First-principles data

According to PBEsol, trigonal GaAl2PAs2 [P3m1, trigonal] ((0001) in-plane biaxial strain of +1%) has an energy relative to the unstrained cell of 2.219 meV/atom and a mean in-plane stress, positive in tension of 1.649 GPa.
According to PBEsol, cubic magnesia (MgO) [Fm-3m, cubic] (+2% biaxial strain in (111), no Poisson relaxation) has an energy relative to the unstrained cell of 8.824 meV/atom and a mean in-plane stress, positive in tension of 7.660 GPa.
At the r²SCAN level, trigonal GaAl2NP2 [P3m1, trigonal] ((0001) in-plane biaxial strain of -1.5%) shows an energy relative to the unstrained cell of 5.609 meV/atom and a mean in-plane stress, positive in tension of -3.559 GPa.
According to r²SCAN, cubic boron arsenide (uniaxially strained by +0.8% along [001]) has an energy relative to the unstrained cell of 0.623 meV/atom and a uniaxial stress, positive in tension of 2.126 GPa.
At the PET-OMat-S (machine-learned potential) level, tetragonal BaAg2O2 [I41/amd, tetragonal] ((110) in-plane biaxial strain of +1%) shows an energy relative to the unstrained cell of 1.266 meV/atom and a mean in-plane stress, positive in tension of 1.028 GPa.
According to PET-MAD-S 1.6+D3(BJ) (machine-learned potential), rhombohedral magnesium germanium nitride (MgGeN2) [R-3m, rhombohedral] ((0001) in-plane biaxial strain of -1.5%) has an energy relative to the unstrained cell of 8.446 meV/atom and a mean in-plane stress, positive in tension of -10.12 GPa.
According to optB88-vdW, tetragonal calcium acetylide (CaC2) [I4/mmm, tetragonal] (+2.4% biaxial strain in (100), no Poisson relaxation) has an energy relative to the unstrained cell of 9.917 meV/atom and a mean in-plane stress, positive in tension of 4.033 GPa.
According to r2SCAN+rVV10, Mg2Si [Fm-3m] (+3% uniaxial strain along [001], other dimensions held) has an energy relative to the unstrained cell of 7.351 meV/atom and a uniaxial stress, positive in tension of 3.672 GPa.
At the MEAM (force field) level, wurtzite aluminum nitride [P63mc, hexagonal] (+3% strain along [1-100], no Poisson relaxation) shows an energy relative to the unstrained cell of 9.039 meV/atom and a uniaxial stress, positive in tension of 8.862 GPa.
At the PBEsol level, cubic potassium auride oxide (K3AuO) [Pm-3m, cubic] (-1.5% biaxial strain in (001), no Poisson relaxation) shows an energy relative to the unstrained cell of 2.383 meV/atom and a mean in-plane stress, positive in tension of -0.905 GPa.
At the PET-MAD-S 1.6 (machine-learned potential) level, cubic aluminum antimonide (AlSb) [F-43m, cubic] ((110) in-plane biaxial strain of -1.5%) shows an energy relative to the unstrained cell of 4.327 meV/atom and a mean in-plane stress, positive in tension of -1.585 GPa.
At the r²SCAN level, rutile SnO2 [P42/mnm] (-1% biaxial strain in the (001) plane) shows an energy relative to the unstrained cell of 2.779 meV/atom and a mean in-plane stress, positive in tension of -3.399 GPa.